DFT results

Crystal	Symmetry	Functional	Result
Al2GeSiY2	Amm2, no. 38	r²SCAN	Y 4d partial density of states at the Fermi level per eV per Y atom 0.38; Al 3p partial density of states at the Fermi level per eV per Al atom 0.093; Ge 4s partial density of states at the Fermi level per eV per Ge atom 0.020; Ge 4p partial density of states at the Fermi level per eV per Ge atom 0.23; Si 3p partial density of states at the Fermi level per eV per Si atom 0.22
NPTi3	Cmcm, no. 63	r²SCAN	Ti 3d partial density of states at the Fermi level per eV per Ti atom 0.61; P 3p partial density of states at the Fermi level per eV per P atom 0.067; N 2p partial density of states at the Fermi level per eV per N atom 0.057
Cu2GeSr	P63/mmc, no. 194	r²SCAN	Sr 4d partial density of states at the Fermi level per eV per Sr atom 0.50; Cu 3d partial density of states at the Fermi level per eV per Cu atom 0.076; Ge 4s partial density of states at the Fermi level per eV per Ge atom 0.031; Ge 4p partial density of states at the Fermi level per eV per Ge atom 0.29
As5FY6	C2/m, no. 12	r²SCAN	Y 4d partial density of states at the Fermi level per eV per Y atom 0.50; As 4s partial density of states at the Fermi level per eV per As atom 0.002; As 4p partial density of states at the Fermi level per eV per As atom 0.062; F 2p partial density of states at the Fermi level per eV per F atom 0.036
ErHCl	R-3m	r2SCAN+rVV10	Er 5d partial density of states at the Fermi level per eV per Er atom 0.41; H 1s partial density of states at the Fermi level per eV per H atom 0.001; Cl 3p partial density of states at the Fermi level per eV per Cl atom 0.009
MnNi8	I4/mmm, no. 139	r²SCAN	Mn 3d partial density of states at the Fermi level per eV per Mn atom 0.22; Ni 3d partial density of states at the Fermi level per eV per Ni atom 0.80
Co3CuGe4Y2	P-4m2, no. 115	r²SCAN	Y 4d partial density of states at the Fermi level per eV per Y atom 0.49; Co 3d partial density of states at the Fermi level per eV per Co atom 0.90; Cu 3d partial density of states at the Fermi level per eV per Cu atom 0.087; Ge 4s partial density of states at the Fermi level per eV per Ge atom 0.018; Ge 4p partial density of states at the Fermi level per eV per Ge atom 0.26
Cr2Te4Zr	C2/m, no. 12	r2SCAN+rVV10	Cr 3d partial density of states at the Fermi level per eV per Cr atom 0.41; Zr 4d partial density of states at the Fermi level per eV per Zr atom 0.89; Te 5s partial density of states at the Fermi level per eV per Te atom 0.017; Te 5p partial density of states at the Fermi level per eV per Te atom 0.17
SrCu2In3	Cmcm	r²SCAN	Sr 4d partial density of states at the Fermi level per eV per Sr atom 0.31; Cu 3d partial density of states at the Fermi level per eV per Cu atom 0.060; In 5s partial density of states at the Fermi level per eV per In atom 0.019; In 5p partial density of states at the Fermi level per eV per In atom 0.22
AgAu2Sc3	P-3m1, no. 164	r²SCAN	Sc 3d partial density of states at the Fermi level per eV per Sc atom 0.82; Ag 4d partial density of states at the Fermi level per eV per Ag atom 0.065; Au 5d partial density of states at the Fermi level per eV per Au atom 0.090
C3PTi4	P63/mmc, no. 194	r²SCAN	Ti 3d partial density of states at the Fermi level per eV per Ti atom 0.49; C 2p partial density of states at the Fermi level per eV per C atom 0.072; P 3p partial density of states at the Fermi level per eV per P atom 0.19
InSc6Zn2	Immm, no. 71	r²SCAN	Sc 3d partial density of states at the Fermi level per eV per Sc atom 0.89; Zn 3d partial density of states at the Fermi level per eV per Zn atom 0.015; In 5s partial density of states at the Fermi level per eV per In atom 0.015; In 5p partial density of states at the Fermi level per eV per In atom 0.16
AlMn6V5	Immm, no. 71	r²SCAN	V 3d partial density of states at the Fermi level per eV per V atom 0.34; Mn 3d partial density of states at the Fermi level per eV per Mn atom 0.37; Al 3p partial density of states at the Fermi level per eV per Al atom 0.36
Mg4RhPd3	R-3m	r²SCAN	Rh 4d partial density of states at the Fermi level per eV per Rh atom 0.23; Pd 4d partial density of states at the Fermi level per eV per Pd atom 0.10
AlGe2ScZn	P3m1, no. 156	r²SCAN	Sc 3d partial density of states at the Fermi level per eV per Sc atom 0.39; Zn 3d partial density of states at the Fermi level per eV per Zn atom 0.008; Al 3p partial density of states at the Fermi level per eV per Al atom 0.059; Ge 4s partial density of states at the Fermi level per eV per Ge atom 0.012; Ge 4p partial density of states at the Fermi level per eV per Ge atom 0.10
SrAgGa2Al	I-4m2	r²SCAN	Sr 4d partial density of states at the Fermi level per eV per Sr atom 0.32; Ag 4d partial density of states at the Fermi level per eV per Ag atom 0.069; Ga 4s partial density of states at the Fermi level per eV per Ga atom 0.028; Ga 4p partial density of states at the Fermi level per eV per Ga atom 0.41; Al 3p partial density of states at the Fermi level per eV per Al atom 0.21
Pt4Sb	Imma, no. 74	r²SCAN	Pt 5d partial density of states at the Fermi level per eV per Pt atom 0.48; Sb 5s partial density of states at the Fermi level per eV per Sb atom 0.053; Sb 5p partial density of states at the Fermi level per eV per Sb atom 0.21
Ga8Pd4Y	I4/mmm, no. 139	r²SCAN	Y 4d partial density of states at the Fermi level per eV per Y atom 0.66; Pd 4d partial density of states at the Fermi level per eV per Pd atom 0.21; Ga 4s partial density of states at the Fermi level per eV per Ga atom 0.059; Ga 4p partial density of states at the Fermi level per eV per Ga atom 0.17
Sm2Ru3Ge5	Ibam	r²SCAN	Sm 5d partial density of states at the Fermi level per eV per Sm atom 0.14; Ru 4d partial density of states at the Fermi level per eV per Ru atom 0.22; Ge 4s partial density of states at the Fermi level per eV per Ge atom 0.010; Ge 4p partial density of states at the Fermi level per eV per Ge atom 0.087
Sn3Y2	P-1, no. 2	r²SCAN	Y 4d partial density of states at the Fermi level per eV per Y atom 0.67; Sn 5s partial density of states at the Fermi level per eV per Sn atom 0.032; Sn 5p partial density of states at the Fermi level per eV per Sn atom 0.27
BaCu6Si2	P4/mmm	r²SCAN	Ba 5d partial density of states at the Fermi level per eV per Ba atom 0.34; Cu 3d partial density of states at the Fermi level per eV per Cu atom 0.12; Si 3p partial density of states at the Fermi level per eV per Si atom 0.63
Se3YYb	Cmcm, no. 63	r2SCAN+rVV10	Yb 5d partial density of states at the Fermi level per eV per Yb atom 0.025; Yb 4f partial density of states at the Fermi level per eV per Yb atom 1.38; Y 4d partial density of states at the Fermi level per eV per Y atom 0.018; Se 4p partial density of states at the Fermi level per eV per Se atom 0.12
Ag6Zn5Al	Cmmm	r²SCAN	Ag 4d partial density of states at the Fermi level per eV per Ag atom 0.037; Zn 3d partial density of states at the Fermi level per eV per Zn atom 0.004; Al 3p partial density of states at the Fermi level per eV per Al atom 0.39
Al2TaV	P4/mmm, no. 123	r²SCAN	Ta 5d partial density of states at the Fermi level per eV per Ta atom 0.44; V 3d partial density of states at the Fermi level per eV per V atom 0.70; Al 3p partial density of states at the Fermi level per eV per Al atom 0.11
BaAg4Sn6	P-6m2	r²SCAN	Ba 5d partial density of states at the Fermi level per eV per Ba atom 0.37; Ag 4d partial density of states at the Fermi level per eV per Ag atom 0.060; Sn 5s partial density of states at the Fermi level per eV per Sn atom 0.095; Sn 5p partial density of states at the Fermi level per eV per Sn atom 0.42
Ru3Sc2V	Cmmm, no. 65	r²SCAN	Sc 3d partial density of states at the Fermi level per eV per Sc atom 0.19; V 3d partial density of states at the Fermi level per eV per V atom 0.33; Ru 4d partial density of states at the Fermi level per eV per Ru atom 0.18
Nb12Sn3V	Pmmm, no. 47	r²SCAN	Nb 4d partial density of states at the Fermi level per eV per Nb atom 1.08; V 3d partial density of states at the Fermi level per eV per V atom 0.76; Sn 5s partial density of states at the Fermi level per eV per Sn atom 0.026; Sn 5p partial density of states at the Fermi level per eV per Sn atom 0.17
La2Pt5Si	Imm2, no. 44	r²SCAN	La 5d partial density of states at the Fermi level per eV per La atom 0.27; La 4f partial density of states at the Fermi level per eV per La atom 0.036; Pt 5d partial density of states at the Fermi level per eV per Pt atom 0.12; Si 3p partial density of states at the Fermi level per eV per Si atom 0.17
Ta2Cu3Ge	P63/mmc	r²SCAN	Ta 5d partial density of states at the Fermi level per eV per Ta atom 1.67; Cu 3d partial density of states at the Fermi level per eV per Cu atom 0.22; Ge 4s partial density of states at the Fermi level per eV per Ge atom 0.022; Ge 4p partial density of states at the Fermi level per eV per Ge atom 0.16
InPd3Zr8	P4/mmm, no. 123	r²SCAN	Zr 4d partial density of states at the Fermi level per eV per Zr atom 0.79; Pd 4d partial density of states at the Fermi level per eV per Pd atom 0.26; In 5s partial density of states at the Fermi level per eV per In atom 0.022; In 5p partial density of states at the Fermi level per eV per In atom 0.42
MgSi2Yb2	P4/mbm, no. 127	r²SCAN	Yb 5d partial density of states at the Fermi level per eV per Yb atom 0.63; Yb 4f partial density of states at the Fermi level per eV per Yb atom 2.63; Si 3p partial density of states at the Fermi level per eV per Si atom 0.28
MgPt6Ta	P4/mmm, no. 123	r²SCAN	Ta 5d partial density of states at the Fermi level per eV per Ta atom 0.19; Pt 5d partial density of states at the Fermi level per eV per Pt atom 0.54